DFT results

Task: estimate the GGA-PBE result for V3MnAs2 [Pm, no. 6] (remark: another spin order may be lower).
Answer: net magnetic moment 1.75 μB per formula unit

Q: What does N12 give for Ag2CdVTe4 [I-42m] (remark: another spin order may be lower)?
A: The net magnetic moment is 1.00 μB per formula unit.

Task: estimate the r2SCAN meta-GGA result for KSnTe2 [I4/mcm, no. 140].
Answer: net magnetic moment 0.00 μB per formula unit

Task: estimate the vdW-DF2 result for MgCu3O4 [P-43m, no. 215].
Answer: net magnetic moment 0.01 μB per formula unit

Q: What does rev-vdW-DF2 give for Nb2VSe4Te2 [P3m1, no. 156]?
A: The net magnetic moment is 0.90 μB per formula unit.

Q: What does r²SCAN+D4 give for (C6O2Br4)(Cl2) [P21/c]?
A: The net magnetic moment is 0.00 μB per formula unit.

Task: estimate the r2SCAN meta-GGA result for Hf3NbMn8 [P3m1, no. 156].
Answer: net magnetic moment 0.00 μB per formula unit

Q: What does r2SCAN meta-GGA give for HfTiZnN [Cmcm]?
A: The net magnetic moment is 0.00 μB per formula unit.

Task: estimate the r²SCAN+rVV10 result for Cs4ZnGe3Cl12 [R3m, no. 160].
Answer: net magnetic moment 0.00 μB per formula unit

Q: What does r2SCAN meta-GGA give for CaCu2In [Pmma]?
A: The net magnetic moment is 0.00 μB per formula unit.

Q: What does r2SCAN meta-GGA give for Fe5Co4Al [P4/m, no. 83]?
A: The net magnetic moment is 19.62 μB per formula unit.

Task: estimate the r2SCAN meta-GGA result for CuCoMn3O6 [R-3c, no. 167] (remark: another spin order may be lower).
Answer: net magnetic moment 15.39 μB per formula unit

Q: What does r²SCAN+rVV10 give for CsTaN2 [I-42d, no. 122]?
A: The net magnetic moment is 0.00 μB per formula unit.

Task: estimate the GGA-PBEsol result for ZrNbMn2 [Fm-3m, no. 225].
Answer: net magnetic moment 0.39 μB per formula unit

Task: estimate the HSE06 hybrid DFT result for Nb3Mn [P4/nmm, no. 129] (remark: not the ground state).
Answer: net magnetic moment 3.39 μB per formula unit

Task: estimate the r2SCAN meta-GGA result for Zr3Co4Si4 [Immm, no. 71] (remark: the magnetic order is undecided).
Answer: net magnetic moment 1.94 μB per formula unit

Task: estimate the r2SCAN meta-GGA result for CoSc2RhTe2 [Pm, no. 6].
Answer: net magnetic moment 0.00 μB per formula unit

Task: estimate the r2SCAN meta-GGA result for Ca2BiMnO6 [Cmc21, no. 36].
Answer: net magnetic moment 2.0 μB per formula unit

Q: What does HISS give for HoTlSe2 [R-3m, no. 166] (remark: other calculations of this phase find no net moment)?
A: The net magnetic moment is 4.0 μB per formula unit.

Q: What does HSE06+D3(BJ) give for HfPtVS6 [P-31m] (remark: another spin order may be lower)?
A: The net magnetic moment is 1.00 μB per formula unit.

Q: What does r2SCAN meta-GGA give for K2HgSnS4 [I-42m]?
A: The net magnetic moment is 0.00 μB per formula unit.

Task: estimate the r2SCAN meta-GGA result for Mn8FeGe7N16 [P-4].
Answer: net magnetic moment 4.00 μB per formula unit

Task: estimate the r2SCAN meta-GGA result for ScIrSe3 [Pnma].
Answer: net magnetic moment 0.00 μB per formula unit

Task: estimate the r2SCAN meta-GGA result for La3OsO7 [Cmcm, no. 63].
Answer: net magnetic moment 0.00 μB per formula unit

Task: estimate the r2SCAN meta-GGA result for LaMoAsO [P4/nmm, no. 129].
Answer: net magnetic moment 0.00 μB per formula unit

Task: estimate the r²SCAN+rVV10 result for CdZnS2 [I-42d, no. 122].
Answer: net magnetic moment 0.00 μB per formula unit

Q: What does GGA-PBEsol give for Ni3Cu [C2/m]?
A: The net magnetic moment is 1.47 μB per formula unit.

Task: estimate the r2SCAN meta-GGA result for Ag2PuS3 [Immm].
Answer: net magnetic moment 4.1 μB per formula unit

Q: What does r2SCAN meta-GGA give for Er8Os5Cu3 [Pmm2, no. 25] (remark: 4f moments left out)?
A: The net magnetic moment is 0.00 μB per formula unit.

Task: estimate the DFT-LDA result for CoGeF4 [Pmn21, no. 31] (remark: another spin order may be lower).
Answer: net magnetic moment 3.0 μB per formula unit

Task: estimate the r²SCAN+D4 result for Nb3TeBr3Cl4 [P3m1, no. 156].
Answer: net magnetic moment 0.00 μB per formula unit

Task: estimate the r2SCAN meta-GGA result for NaMn2P2 [I4/mmm, no. 139].
Answer: net magnetic moment 0.00 μB per formula unit